Computed values

| Compound | Space group | Theory | Result |
|---|---|---|---|
| Rh₂AlSi₂ | P-3m1, trigonal | optB86b-vdW | unit-cell volume 73.13 Å³; number of formula units Z 1; volume per atom 14.63 Å³ |
| Zr₂TaTiSi₈ | C222, orthorhombic | PET-OMat-S (machine-learned potential) | unit cell volume 373.4 Å³; number of formula units Z 2 |
| RbNiVF₆ | Imma, orthorhombic | PBE+U | cell volume (Z = 4) 573.5 Å³; volume per atom 15.93 Å³ |
| HfGaSb | P4/nmm | DFT-HSE06 | volume of the conventional unit cell (Z = 2) 127.3 Å³ |
| BaLa2O2 | I4/mmm | DFT-PBEsol | unit cell volume 330.4 Å³; number of formula units Z 2 |
| BeCa₃O₄ | I-42m, tetragonal | DFT-r2SCAN | unit-cell volume (16 atoms) 207.4 Å³ |
| GaOF | Pmmn, orthorhombic | r2SCAN+rVV10 | cell volume 63.66 Å³; number of atoms in the cell 6 |
| LaRuIr2Ga4 | R-3m | DFT-r2SCAN | conventional cell volume (hexagonal axes, Z = 3) 414.7 Å³ |
| FeRh₄AgGa₂ | P4/mmm, tetragonal | DFT-r2SCAN | cell volume V 111.8 Å³; number of atoms in the cell 8 |
| VCrIr₆ | P-6m2, hexagonal | DFT-r2SCAN | volume of the unit cell (Z = 1) 109.8 Å³; volume per atom 13.73 Å³ |
| Ru₃PtNi₂ | Pmma, orthorhombic | PET-OMat-S (machine-learned potential) | unit-cell volume (12 atoms) 158.1 Å³ |
| tetragonal thallium monoselenide | - | r2SCAN+rVV10 | cell volume V 452.3 Å³; number of formula units Z 8; volume per atom 28.27 Å³ |